First-principles data

| formula | space group | system | theory | remark | result |
|---|---|---|---|---|---|
| orthorhombic-I ZrO2 | - | zirconium interstitial | r2SCAN with HSE06 band edges | further charges may be stable | double donor level (+2/+1) above Ev 3.80 eV; double donor level (+2/+1) below Ec 1.58 eV; donor level (+1/0) above Ev 3.93 eV; donor level (+1/0) below Ec 1.45 eV |
| S8O | Pca21 | - | HSE06 | - | computed Eg^dir 3.29 eV; computed band gap in the presence of spin-orbit coupling 3.19 eV |